Simulation summary

Within DFT (PBEsol), Ag2B2TeS2Se (#5) (+2.4% biaxial strain parallel to (001)) is found to have a lowest zone-centre optic mode frequency (negative when imaginary) of 32.00 1/cm, an orientationally averaged electronic relative permittivity ε_r,∞ of 9.741 and a directionally averaged long-wavelength refractive index of 3.121.
Within r2SCAN with independent particles and HSE06's gap, at long wavelengths, Y4Ti3SnO14 (#166) is found to have an independent-particle birefringence Δn in the long-wavelength limit of 0.041 and a zero-frequency IPA refractive index n(0) of 2.10.